Computed values

| compound | space group | case | method | largest lasting moment of a d shell in the paramagnet [μB] | largest instantaneous moment of a d shell [μB] | mass enhancement of the quasiparticles |
|---|---|---|---|---|---|---|
| Ni₃Co | Imm2, No. 44 | (100) face, 3.7 Å thick layer | PBEsol+DMFT | 1.698 | 1.902 | 4.063 |